Formula; Space group; Case; Method; Result
orthorhombic SrPdPt; Imma, No. 74; -; PET-OMAD, quasi-harmonic to first order (on a structure that the potential relaxed and DFT didn't); "MLIP-predicted CLTE at T = 300 K, averaged over the three axes 12.5 ppm/°C; thermodynamic Grüneisen parameter at 300 K computed with a machine-learned interatomic potential 1.95; linear thermal expansion coefficient along the a axis at 300 K from a machine-learning potential 5.0 ppm/°C; coefficient of thermal expansion in the b direction at 300 K calculated with a machine learning interatomic potential 20.2 ppm/°C; α_c (300 K, MLIP) 12.3 ppm/°C"
hcp scandium; -; (0001) surface plane; GGA-PBE; surface energy per unit area 1.3 J/m²
trigonal BaMg2Sb2; P-3m1, No. 164; biaxial ε_∥ = +1.6%, (0001) plane; PW91; calculated E_g^dir 1.342 eV
hexagonal BaGaSn; P63/mmc, No. 194; -; r²SCAN; "shear modulus G 28 GPa; Young's modulus 68 GPa"
monoclinic PbBiTe4; P2/m, No. 10; -; r2SCAN+rVV10; net magnetic moment μ 0.0 Bohr magnetons per atom
trigonal LaAcI2; P-3m1, No. 164; -; r²SCAN; calculated band gap 0.0 eV
rhombohedral GST124 (GeSb2Te4); R3m, No. 160; two-dimensional crystal, thickness of 2 layers; rev-vdW-DF2; cleavage energy E_cl 0.4 J/m²
BN; F-43m; -1% biaxial strain in the (111) plane; SevenNet-0 (machine-learned potential); "E_strained − E_unstrained 3.332 meV per atom; mean in-plane stress σ_∥ (positive = tensile) -9.156 GPa"
cubic NaLi3O2; Pn-3m, No. 224; -; GGA-PBE; highest phonon frequency at q = 0 for the cell used in the calculation 567.4 cm⁻¹
B2 TiRu; Pm-3m; -; GGA-PBEsol; "D(E) averaged from about 0.2 eV below to about 0.2 eV above E_F 0.268 states/eV per atom; ⟨v_F⟩ 6.644 10⁵ m/s; ħω_p (directional average) 4.963 eV; orientation-averaged ρλ product 14.56 10⁻¹⁶ Ω m²"
trigonal GaBPSb; P3m1, No. 156; -; GGA-PBEsol; m_e* 0.32 m₀
rhombohedral Zr4P3Te2; R-3m, No. 166; -; r2SCAN+rVV10; "current spin polarisation (positive for majority spin) 0.0 %; square root of the Fermi-surface average of v_F² 5.03 10⁵ m/s; ω_p,min over all directions 0.82 eV; bulk resistivity times mean free path, ρ_0λ 22.9 10⁻¹⁶ Ω m²; ρ_0λ along the optimal transport axis 15.7 10⁻¹⁶ Ω m²; worst-axis ρλ product 251.4 10⁻¹⁶ Ω m²"